Compound & Symmetry & Case & Functional & Result \\
\hline
Y₂RuPtC & P4/mmm, #123 & - & DFT (r2SCAN) & interband imaginary permittivity ε″ at 0.5 eV 74; interband imaginary permittivity ε″ at 0.75 eV 35; interband imaginary permittivity ε″ at 1 eV 20; interband imaginary permittivity ε″ at 1.25 eV 20; interband imaginary permittivity ε″ at 1.5 eV 12; interband imaginary permittivity ε″ at 2 eV 8.9 \\
Na₂Mg₂NiH₆ & Pnma, #62 & (100) slab, top layer 2 H, then Na, from the bulk band edges & hybrid DFT (HSE06) & surface electron affinity 1.26 eV \\
La₃Ni₂As₂N₃ & I4/mmm, #139 & - & DFT (r2SCAN) & La 5d partial density of states at the Fermi level per eV per La atom 0.36; La 4f partial density of states at the Fermi level per eV per La atom 0.067; Ni 3d partial density of states at the Fermi level per eV per Ni atom 0.67; As 4s partial density of states at the Fermi level per eV per As atom 0.032; As 4p partial density of states at the Fermi level per eV per As atom 0.26; N 2p partial density of states at the Fermi level per eV per N atom 0.072 \\
AgMo₃O₄(PO₄)₃ & P1̄, #2 & - & r²SCAN+U & elastic tensor component C44 30.4 GPa; elastic tensor component C55 28.4 GPa; elastic tensor component C66 12.8 GPa; elastic tensor component C14 0.1 GPa; elastic tensor component C15 -2.9 GPa; elastic tensor component C16 -0.1 GPa \\
half-Heusler TmNiSb & - & - & DFT (r2SCAN) & wavenumber of the most intense infrared band 182 cm-1; band strength A of the most intense IR absorption 304 km/mol; total IR intensity 347 km/mol; maximum polar-mode LO frequency ω_LO 197 cm-1 \\
NaZr₂F₈ & C2/m, #12 & - & DFT (r2SCAN) & Zr 4d partial density of states at the Fermi level per eV per Zr atom 1.39; F 2p partial density of states at the Fermi level per eV per F atom 0.040 \\
C₅H₄Cl₂Cu₃N₃ & P2₁/m, #11 & - & r²SCAN+rVV10 & effective mass m_n* for electrons 27° away from [101̄] 1.8 m_0; effective mass m_n* for electrons 9° away from [101] 3.5 m_0; m_e*[010] 12 m_0 \\
LiV3O6(TeO3)2 & P-1 & - & DFT (r2SCAN) & electric field gradient V_zz at Li -0.149 ×10²¹ V/m²; (V_xx − V_yy)/V_zz at the Li site 0.86; absolute value of eQV_zz/h at the lithium nucleus 0.145 MHz; highest-frequency Li NQR line 0.081 MHz \\
V₄FeRu₃ & Pmmm, #47 & - & DFT (r2SCAN) & minimum vanadium–iron bond distance d_min 2.52 Å; minimum vanadium–ruthenium bond distance d_min 2.56 Å \\
RbTl2RuF8 & P2/m & - & r²SCAN shifted to the HSE06 gap & long-wavelength refractive index 1.95; ε_inf 3.80; refractive index at a wavelength of 589 nm 1.69; double refraction at long wavelengths 0.288; double refraction for 589 nm light 0.201; photon energy at which the direct absorption coefficient reaches 1 μm⁻¹ 1.17 eV \\
CaLa₂Ni₂ & Cmmm, #65 & - & DFT (r2SCAN) & elastic tensor component C44 10.7 GPa; elastic tensor component C55 11.3 GPa; elastic tensor component C66 19.3 GPa \\
Y₄Sc₂WO₁₂ & P1, #1 & - & r²SCAN+rVV10 & alloy formation enthalpy from the R3̄ parent compounds Sc₆WO₁₂ and Y₆WO₁₂ 12.13 meV per atom \\